First-principles data

We ran HSE on a (110) slab of monoclinic Cu7Al3 (space group C2/m) (film thickness 14.3 Å) and found that its N(E) within ~0.2 eV of E_F is 0.228 states/eV per atom. When orthorhombic Rh4CuAl3 (space group Pmmm) (at 3 GPa) is calculated with OFR2, the N(E) within ~0.2 eV of E_F is 0.421 states/eV per atom. We ran r²SCAN on rock-salt InAs (space group Fm-3m) (at 4 GPa) and found that its N(E) within ~0.2 eV of E_F is 0.508 states/eV per atom and its average v_F is 8.234 10⁵ m/s. We ran GGA-PBEsol on tetragonal Fe4NiAl5 (space group P4/mmm) and found that its N(E) within ~0.2 eV of E_F is 0.939 states/eV per atom, its spin polarization near the Fermi level is -62.11 %, its Voigt–Reuss–Hill shear modulus is 108.1 GPa, its isotropic Young's modulus in the Voigt–Reuss–Hill (VRH) scheme is 271.9 GPa, its stiffness matrix element C11 is 274.1 GPa and its stiffness matrix element C12 is 148.0 GPa. When orthorhombic Sc3FeC4 (space group Immm) is calculated with DFT-LDA, the N(E) within ~0.2 eV of E_F is 0.460 states/eV per atom, the spin polarization near the Fermi level is -16.64 % and the largest local spin magnetic moment μ_spin is 0.704 Bohr magnetons. When rhombohedral Ta2W4Mo (space group R-3m) (uniaxially strained by -2.4% along [0001]) is calculated with r²SCAN, the N(E) within ~0.2 eV of E_F is 0.384 states/eV per atom, the energy relative to the unstrained structure is 8.143 meV/atom and the tension-positive uniaxial stress is -7.075 GPa. We ran r²SCAN on a (101) slab of tetragonal Hf5MnSb2 (space group I4/mcm) (film thickness 4.9 Å) and found that its N(E) within ~0.2 eV of E_F is 0.817 states/eV per atom, its spin polarization near the Fermi level is -12.65 % and its largest local spin magnetic moment μ_spin is 0.470 Bohr magnetons. When tetragonal Ti2Co3Al (space group P4/mmm) is calculated with optB88-vdW+SOC, the N(E) within ~0.2 eV of E_F is 0.766 states/eV per atom, the largest local spin magnetic moment μ_spin is 0.862 Bohr magnetons and the highest atom-resolved orbital moment m_L in absolute value is 0.026 Bohr magnetons. We ran vdW-DF3-opt2 on orthorhombic palladium diantimonide (PdSb2) (space group Pnnm) (uniaxially strained by -1.2% along [010]) and found that its N(E) within ~0.2 eV of E_F is 0.389 states/eV per atom, its energy relative to the unstrained structure is 1.308 meV/atom and its tension-positive uniaxial stress is -1.539 GPa. We ran r2SCAN+rVV10 on tetragonal VRh2Ni (space group P4/mmm) (keeping the TiRh2Ni lattice) (remark: doubtful) and found that its N(E) within ~0.2 eV of E_F is 0.567 states/eV per atom, its average v_F is 3.588 10⁵ m/s, its spin polarization near the Fermi level is -47.30 % and its largest local spin magnetic moment μ_spin is 0.655 Bohr magnetons. We ran MS-PBEl on orthorhombic nickel monosilicide (space group Pnma) (+2% biaxial strain in (100), no Poisson relaxation) (remark: doubtful) and found that its N(E) within ~0.2 eV of E_F is 0.242 states/eV per atom. When a (110) slab of tetragonal Sc5IrIn4 (space group P4/mmm) (film thickness 4.5 Å) is calculated with GGA-PBEsol (remark: doubtful), the N(E) within ~0.2 eV of E_F is 0.757 states/eV per atom. We ran r²SCAN on tetragonal Mg2NbCu3 (space group P4/mmm) and found that its N(E) within ~0.2 eV of E_F is 0.418 states/eV per atom, its unscreened plasma energy averaged over polarisation directions is 5.865 eV, its ω_p (basal plane) is 6.723 eV, its c-axis Drude plasma frequency is 3.578 eV, its direction-averaged ρλ is 10.56 10⁻¹⁶ Ω m² and its ρλ figure of merit for basal-plane transport is 8.059 10⁻¹⁶ Ω m². When orthorhombic Mn5Cu (space group Cmmm) is calculated with r²SCAN (remark: doubtful: the cell isn't fully relaxed), the N(E) within ~0.2 eV of E_F is 0.794 states/eV per atom, the spin polarization near the Fermi level is -56.68 % and the largest local spin magnetic moment μ_spin is 3.804 Bohr magnetons. When orthorhombic Ca2AgAu (space group Amm2) is calculated with DFT-LDA, the N(E) within ~0.2 eV of E_F is 0.584 states/eV per atom and the average v_F is 5.090 10⁵ m/s. When hexagonal Nb2AlN (space group P63/mmc) (+1.2% isotropic strain within the (10-10) plane) is calculated with PBEsol+D3(BJ)-ATM, the N(E) within ~0.2 eV of E_F is 0.284 states/eV per atom. When Mg2AuInSe4 (space group Cm) is calculated with GGA-PBEsol, the N(E) within ~0.2 eV of E_F is 0.066 states/eV per atom. When tetragonal Y2NBi (space group P4/nmm) is calculated with rMS-RPBEl, the N(E) within ~0.2 eV of E_F is 0.087 states/eV per atom. We ran GGA-PBEsol on a (11-20) slab of hexagonal CePdSb (space group P63/mmc) (film thickness 6.8 Å) and found that its N(E) within ~0.2 eV of E_F is 2.943 states/eV per atom, its spin polarization near the Fermi level is 89.85 % and its largest local spin magnetic moment μ_spin is 0.970 Bohr magnetons. When VPd2Au (space group P4/mmm) (+1.5% uniaxial strain along [100], other dimensions held) is calculated with DFT-LDA, the N(E) within ~0.2 eV of E_F is 0.887 states/eV per atom and the average v_F is 4.096 10⁵ m/s. We ran GGA-PBEsol on C15 ScCo2 (ferromagnetically ordered) and found that its N(E) within ~0.2 eV of E_F is 1.279 states/eV per atom, its spin polarization near the Fermi level is -29.41 % and its largest local spin magnetic moment μ_spin is 0.904 Bohr magnetons. We ran r²SCAN on a (11-20) slab of rhombohedral Ta3Ru4Al (space group R-3m) (film thickness 10.9 Å) and found that its N(E) within ~0.2 eV of E_F is 0.473 states/eV per atom. When rhombohedral Sc3IrO (space group R-3c) is calculated with BLYP, the N(E) within ~0.2 eV of E_F is 1.014 states/eV per atom. When Au4Ge (space group I4/m) (on the lattice of Au4Sn) is calculated with r2SCAN+SOC, the N(E) within ~0.2 eV of E_F is 0.349 states/eV per atom. When tetragonal YHf4Ru5 (space group P4/mmm) is calculated with HISS, the N(E) within ~0.2 eV of E_F is 0.174 states/eV per atom. We ran r²SCAN on tetragonal Y3Ru2Pb (space group P4/mmm) and found that its N(E) within ~0.2 eV of E_F is 0.584 states/eV per atom. We ran HISS on Ta3W2Ti (space group Cmm2) and found that its N(E) within ~0.2 eV of E_F is 0.751 states/eV per atom. We ran HSE on tetragonal ScTiO (space group P4/nmm) and found that its N(E) within ~0.2 eV of E_F is 0.522 states/eV per atom, its Voigt–Reuss–Hill shear modulus is 83.99 GPa, its isotropic Young's modulus in the Voigt–Reuss–Hill (VRH) scheme is 214.6 GPa, its stiffness matrix element C11 is 267.2 GPa, its stiffness matrix element C12 is 82.18 GPa and its stiffness matrix element C13 is 135.6 GPa. When monoclinic Ta2Se3 (space group P21/m) (+3% isotropic strain within the (001) plane) is calculated with OFR2, the N(E) within ~0.2 eV of E_F is 0.425 states/eV per atom. We ran HSE on orthorhombic Ti3Nb3Pt2 (space group Pmm2) and found that its N(E) within ~0.2 eV of E_F is 0.412 states/eV per atom. We ran LDA (VWN) on W2CoIr3 (space group R-3m) (remark: not the ground state) and found that its N(E) within ~0.2 eV of E_F is 1.357 states/eV per atom, its spin polarization near the Fermi level is -7.46 % and its largest local spin magnetic moment μ_spin is 0.573 Bohr magnetons. When orthorhombic V6CrFe (space group Cmmm) (at 5 GPa) is calculated with GGA-PBEsol, the N(E) within ~0.2 eV of E_F is 1.095 states/eV per atom.